Simulation summary

| compound | space group | functional | calculated E_gap [eV] |
|---|---|---|---|
| Cd3MgSeTe3 | Amm2 | HSE06 | 1.56 |
| ClFGe | P1 | r2SCAN+rVV10 | 4.46 |
| C14H19NO3 | P2_1 | HSE06 | 5.60 |
| CrNa4Sc3Te8 | R-3m | HSE06 | 0.74 |